Computed values

ErCu3O2(SeO3)2Cl (Pmmn) was studied in DFT-r2SCAN, where its vibrational entropy (50 K) equals 39 J/(mol K), its vibrational entropy (100 K) equals 114 J/(mol K), its vibrational entropy (200 K) equals 249 J/(mol K), its vibrational entropy (298 K) equals 356 J/(mol K), its vibrational entropy (600 K) equals 582 J/(mol K) and its vibrational entropy (1000 K) equals 765 J/(mol K). Hf2MoO6 (P-1) was studied in r2SCAN+U, where its vibrational entropy (50 K) equals 8.1 J/(mol K), its vibrational entropy (100 K) equals 35.1 J/(mol K), its vibrational entropy (200 K) equals 99.9 J/(mol K), its vibrational entropy (298 K) equals 160.2 J/(mol K), its vibrational entropy (600 K) equals 293.4 J/(mol K) and its vibrational entropy (1000 K) equals 402.3 J/(mol K).